{"formula": "Ag3O(0001) surface", "sg": "#162", "case": "half a plane of O termination above 3 Ag", "xc": "r2SCAN meta-GGA", "work function [eV]": 6.06}
{"formula": "Ta7Mo", "case": "slab cut parallel to the (100) plane, roughly 9 Å in thickness, a {110} face of the cubic parent, outermost molybdenum substituted with tungsten", "xc": "r2SCAN meta-GGA", "work function [eV]": 4.92}
{"formula": "NiCu3(100) surface", "sg": "#139", "case": "d_slab = 7.1 Å", "xc": "r2SCAN meta-GGA", "work function [eV]": 4.65}
{"formula": "Al5Te4Se4", "sg": "F-43m", "case": "(110) surface", "xc": "r2SCAN meta-GGA", "work function [eV]": 5.80}
{"formula": "PtAlSi", "sg": "F-43m", "case": "(100) surface, ending in AlSi over Pt", "xc": "r2SCAN meta-GGA", "work function [eV]": 4.47}
{"formula": "Cu4AlSi(11-2) surface", "sg": "#12", "xc": "r2SCAN meta-GGA", "work function [eV]": 4.71}
{"formula": "HfZr4TiSi4(110) surface", "sg": "#83", "case": "half a plane of Si termination above Zr", "xc": "r2SCAN meta-GGA", "work function [eV]": 4.06}
{"formula": "Sc2Zr2Tl4C3(0001) surface", "sg": "#166", "xc": "r2SCAN meta-GGA", "work function [eV]": 3.32}
{"formula": "Co9Si4B2(110) surface", "sg": "#121", "case": "half a plane of CoSi2 termination above 2 Co", "xc": "r2SCAN meta-GGA", "work function [eV]": 5.00}
{"formula": "CaAuSi(101) surface", "sg": "#44", "case": "half a plane of Ca termination above 2 Au", "xc": "r2SCAN meta-GGA", "work function [eV]": 2.89}
{"formula": "Ta4CN(01-13) surface", "sg": "#164", "xc": "r2SCAN meta-GGA", "work function [eV]": 4.15}
{"formula": "MgAg2Cu(100) surface", "sg": "#139", "case": "d_slab = 10.0 Å", "xc": "HSE03", "remark": "doubtful", "work function [eV]": 3.93}